Calculated properties

* orthorhombic Cu2PaF8 (space group Fmm2): r²SCAN+U mean Bader charge (Cu) 1.19 e, mean Bader charge (Pa) 3.29 e, mean Bader charge (F) -0.71 e
* CoAgZn6 (space group P4/mmm): DFT-r2SCAN mean Bader charge (Co) -0.13 e, mean Bader charge (Ag) -0.36 e, mean Bader charge (Zn) 0.08 e
* Tb4CoCd (space group F-43m): DFT-r2SCAN mean Bader charge (Tb) 0.87 e, mean Bader charge (Co) -2.07 e, mean Bader charge (Cd) -1.30 e
* orthorhombic NbW14Mo (space group Cmmm): DFT-r2SCAN mean Bader charge (Nb) 0.82 e, mean Bader charge (W) -0.07 e, mean Bader charge (Mo) 0.10 e
* monoclinic ZrTi2Se6 (space group C2/m): r²SCAN+rVV10 mean Bader charge (Zr) 2.00 e, mean Bader charge (Ti) 1.73 e, mean Bader charge (Se) -0.91 e
* orthorhombic ScCrO2Br2 (space group Pmm2): r²SCAN+U+rVV10 mean Bader charge (Sc) 2.03 e, mean Bader charge (Cr) 1.74 e, mean Bader charge (O) -1.31 e, mean Bader charge (Br) -0.58 e
* triclinic TlCdCo2Cl8 (space group P-1): r²SCAN+U+rVV10 mean Bader charge (Tl) 0.82 e, mean Bader charge (Cd) 1.24 e, mean Bader charge (Co) 1.29 e, mean Bader charge (Cl) -0.58 e
* orthorhombic Ca2Ni2O5 (space group Pbam): r²SCAN+U mean Bader charge (Ca) 1.60 e, mean Bader charge (Ni) 1.39 e, mean Bader charge (O) -1.20 e
* monoclinic Pd8CuAl2 (space group C2/m): DFT-r2SCAN mean Bader charge (Pd) -0.52 e, mean Bader charge (Cu) 0.26 e, mean Bader charge (Al) 1.97 e
* orthorhombic BaAgIn2Sn (space group Imm2): DFT-r2SCAN mean Bader charge (Ba) 1.26 e, mean Bader charge (Ag) -0.43 e, mean Bader charge (In) -0.13 e, mean Bader charge (Sn) -0.58 e
* orthorhombic Mg3Ir2In (space group Cmmm): DFT-r2SCAN mean Bader charge (Mg) 1.59 e, mean Bader charge (Ir) -2.04 e, mean Bader charge (In) -0.68 e
* CaAu10Al2 (space group Fmmm): DFT-r2SCAN mean Bader charge (Ca) 1.52 e, mean Bader charge (Au) -0.57 e, mean Bader charge (Al) 2.08 e
* La4NS3Cl3 (space group P63mc): DFT-r2SCAN mean Bader charge (La) 1.97 e, mean Bader charge (N) -1.67 e, mean Bader charge (S) -1.29 e, mean Bader charge (Cl) -0.79 e
* BaGeP2 (space group C2/c): r²SCAN+rVV10 mean Bader charge (Ba) 1.39 e, mean Bader charge (Ge) 0.72 e, mean Bader charge (P) -1.06 e
* monoclinic MnOAt2 (space group C2/m): r²SCAN+U+rVV10 mean Bader charge (Mn) 1.52 e, mean Bader charge (O) -1.16 e, mean Bader charge (At) -0.18 e
* trigonal PbMgCdF6 (space group P-31c): DFT-r2SCAN mean Bader charge (Pb) 1.65 e, mean Bader charge (Mg) 1.79 e, mean Bader charge (Cd) 1.49 e, mean Bader charge (F) -0.82 e